Simulation summary

NiAu2F8 (space group P21/c) | r²SCAN+U (remark: without LO-TO splitting) | highest Γ-point phonon frequency: 647 1/cm
HfPd5As (space group P4/mmm) | r²SCAN | dNN(Pd–As): 2.53 angstrom | dNN(Hf–Pd): 2.82 angstrom | NN Pd–Pd separation: 2.82 angstrom
monoclinic HfO2 (space group P21/c), Mg on Hf's site next to Mg on Hf's site | HSE (remark: the host may rearrange around Mg_Hf–Mg_Hf(0)) | spin magnetic moment in the 0 charge state: 0 μ_B
GdFe6Ga6 (space group Immm) | r²SCAN | main component Vzz of the EFG tensor at Gd: -7.51 ×10²¹ V/m² | Gd quadrupolar asymmetry parameter ηQ: 0.08 | magnitude of the Gd quadrupole coupling constant: 230 MHz | maximum gadolinium nuclear quadrupole resonance (NQR) frequency: 115 MHz
Ag2CaSrCl6 (space group R3) | GGA-PBEsol | electron effective mass m*: 0.40 m_0
TiTa5 (space group Cmmm) | r²SCAN | K0: 179 GPa
ZnFe2(SeO4)4 (space group P-1), (001) surface plane, on: cation | r²SCAN+U | E_ads(H2O) on a metal or metalloid ion: -1.00 eV | E_ads(NH3) on a metal or metalloid ion: -1.44 eV | E_ads(H2O) − E_ads(NH3) on a metal or metalloid ion: 0.44 eV
MnFeIr2 (space group P4/mmm) | r²SCAN | electron occupation of the 3d subshell per manganese atom: 5.5 | EF-referenced center of mass of the occupied Mn 3d partial DOS: -3.38 eV | electron occupation of the 3d subshell per iron atom: 6.4 | EF-referenced center of mass of the occupied Fe 3d partial DOS: -3.89 eV | electron occupation of the 5d subshell per iridium atom: 8.1 | EF-referenced center of mass of the occupied Ir 5d partial DOS: -3.42 eV
SrSb2 (space group P21/m) | r²SCAN with spin–orbit coupling (remark: The undoped crystal's own electrons and holes change the coefficient by 10 μV/K or more up to 10¹⁹ per cm³ at 300 K, up to 10²⁰ at 600 K and up to 10²⁰ at 900 K, and the second set's often at heavier doping and lower temperature too. Those values, of which some even have their sign reversed, hang on the gap, and on giving electrons and holes the same relaxation time. r2SCAN usually makes a gap too narrow. HSE06 gives these bands a gap of 0.07 eV) | intrinsic Seebeck coefficient along the least conductive principal axis at room temperature: -102 μV/K | intrinsic Seebeck coefficient along the least conductive principal axis at 600 K: -44 μV/K | intrinsic Seebeck coefficient along the least conductive principal axis at 900 K: -24 μV/K
Cs3HF2 (space group P-3m1) | r²SCAN+rVV10 | dNN(Cs–F): 2.99 angstrom | dNN(Cs–H): 3.10 angstrom
BaMnV2O8 (space group C2/m) | r²SCAN+U | second-order elastic constant C44: 40.1 GPa | second-order elastic constant C55: 29.9 GPa | second-order elastic constant C66: 36.1 GPa | second-order elastic constant C15: -18.9 GPa | second-order elastic constant C25: -10.3 GPa | second-order elastic constant C35: -9.2 GPa
Mn3SnN antiperovskite | r²SCAN | dNN(Mn–N): 2.04 angstrom | dNN(Mn–Sn): 2.89 angstrom
SrBiBS4 (space group C2/m) | r²SCAN+rVV10 (remark: has imaginary modes; without LO-TO splitting) | highest Γ-point phonon frequency: 906 1/cm
ordered Sr0.5Ca0.5As (space group P-62m), hole transport | r²SCAN with spin–orbit coupling (remark: The undoped crystal's own electrons and holes change the coefficient by 10 μV/K or more up to 10¹⁸ per cm³ at 300 K, up to 10¹⁹ at 600 K and up to 10²⁰ at 900 K, and the second set's often at heavier doping and lower temperature too. Those values, of which some even have their sign reversed, hang on the gap, and on giving electrons and holes the same relaxation time. r2SCAN usually makes a gap too narrow. HSE06 gives these bands a gap of 0.57 eV) | thermopower at room temperature for a doping level of 1e+18 cm⁻³: 358 μV/K | thermopower at room temperature for a doping level of 1e+19 cm⁻³: 224 μV/K | thermopower at room temperature for a doping level of 1e+20 cm⁻³: 83 μV/K | thermopower at room temperature for a doping level of 1e+21 cm⁻³: 31 μV/K
Hg2SnGeAs4 (space group I-4) | r²SCAN+rVV10 | G: 28 GPa | Young modulus: 72 GPa
GdDyS2Cl2 (space group Pmm2) | r²SCAN+rVV10 | effective mass of holes in the b direction: 0.21 m_0 | a-axis hole effective mass: 1.3 m_0
Sc8PTe3Se3 (space group R-3m) | r²SCAN | small-sphere absorption in water over the 400–700 nm range: 23 μm²/μm³ | small-sphere absorption in water over the 700–1350 nm range: 9.5 μm²/μm³
La6Zn2Ga (space group Fmmm) | r²SCAN | K0: 37 GPa
BeCd3Te4 (space group I-42m), (100) surface plane, 9.4 Å thick | MACE-MPA-0 (machine-learned potential) | surface energy σ: 0.54 J/m2
MgHf2Zr (space group P4mm), (110) surface plane, 8.8 Å thick | PET-OMAD-S (machine-learned potential) | surface energy σ: 1.47 J/m2
BaIrRhO6 (space group P312), -1% uniaxial strain along [0001] | SevenNet-0 (machine-learned potential) (remark: without LO-TO splitting) | highest Γ-point phonon frequency: 595 1/cm
K3CePu3Se8 (space group R-3m) | r²SCAN+rVV10 | μ_0M_s: 0.37 T | spin polarization P at the Fermi energy: 100 %
Am8Sb3O8 (space group C2/m) | r²SCAN | μ_0M_s: 1.46 T | spin polarization P at the Fermi energy: 92 %
Mn3Re3Cd2Ge4 (space group Cmmm) | r²SCAN | volume per atom: 17.7 Å³ per atom